Q: What does LAK give for AgIn2F7 (R-3m) (remark: doubtful: it includes the strain energy of another functional's geometry)?
A: The E_form is -2.66 eV/atom.